With r2SCAN, we obtain for UO3 in P212121 a Cv (T = 50 K) of 15.6 J/(mol K), a Cv (T = 100 K) of 38.0 J/(mol K), a Cv (T = 200 K) of 65.6 J/(mol K), a Cv (T = 298 K) of 78.8 J/(mol K), a Cv (T = 600 K) of 93.2 J/(mol K) and a Cv (T = 1000 K) of 97.2 J/(mol K). Experiment gives UO3 (phase not stated) a heat capacity of 81.7 J/(mol K) (298 K).
Calculations on the potassium cerium sulfide KCe$_3$S$_6$ in No. 11 with r2SCAN+rVV10 yield a hull distance of 41 meV atom⁻¹, a cohesive energy per atom of 5.32 eV per atom, a DOS(E$_F$) of 1.04 per eV per atom, an unenhanced Sommerfeld coefficient γ of 24.5 mJ/(mol K²) and a mass density of 4.16 g/cc.